First-principles data

## ZrPt₂Ni [P4/mmm]
r²SCAN results
unit cell volume (4 atoms): 60.91 Å³

## KNbS₃ [Amm2]
r²SCAN results
remark: doubtful: it relaxed to a cell whose proportions differ from the given one's by over 8%
cell volume V: 252.0 Å³
number of atoms in the cell: 10
volume per atom: 25.20 Å³

## Hf₂WGa₃ [R3̄m]
HISS results
unit-cell volume (hexagonal axes, 18 atoms): 305.3 Å³

## Na₂PmYS₄ [P2/m]
r²SCAN results
cell volume (Z = 1): 187.0 Å³
volume per atom: 23.37 Å³

## Cs48CrAg15Te16 [I4mm]
r²SCAN results
conventional cell volume (Z = 2): 8632 Å³

## CSi₅ [I4̄m2]
GFN1-xTB (tight binding) results
volume of the unit cell: 214.3 Å³
number of formula units Z: 2
volume per atom: 17.86 Å³

## C₂F₄ [P2₁/c]
HSE06+D3 results
unit cell volume: 154.7 Å³
number of atoms in the cell: 12

## Li2ZrWO6 [R3]
vdW-DF-cx results
volume of the conventional unit cell (hexagonal axes): 326.3 Å³
number of atoms in the cell: 30
volume per atom: 10.88 Å³

## Mn₇Ga₂O₆ [C2/m]
r²SCAN results
unit cell volume: 368.2 Å³
number of atoms in the cell: 30

## GaB₄N₅ [R3m]
optB88-vdW results
unit cell volume (hexagonal axes): 211.6 Å³
number of atoms in the cell: 30

## LaMo₂Si₂C [P4/mmm]
HSE results
cell volume (Z = 1): 96.76 Å³
volume per atom: 16.13 Å³

## Sr₁₆Nb₇VO₂₄N₈ [Amm2]
r²SCAN results
volume of the conventional unit cell: 1641 Å³
number of atoms in the cell: 112
volume per atom: 14.65 Å³

## Na₂Pb₂O₅ [P2₁/m]
r²SCAN results
unit-cell volume: 247.7 Å³
number of formula units Z: 2
volume per atom: 13.76 Å³

## BiThO [P4/nmm]
r2SCAN+rVV10 results
cell volume (6 atoms): 133.5 Å³

## Ta₄CuAg₃Al₄ [P2/m]
GGA-PBEsol results
conventional cell volume (Z = 1): 186.7 Å³

## Li4Cu [I4/mmm]
BEEF-vdW results
volume of the unit cell: 167.3 Å³
number of formula units Z: 2